CuAg2Sn (space group I4/mmm) was studied in LDA, where its cell volume V (Z = 2) equals 129.6 Å³.